Q: What does r²SCAN+rVV10 give for CsRbSeS in P3m1?
A: The hole mass (in the ab plane) is 8.9 m_e and the hole mass (along c) is 0.96 m_e.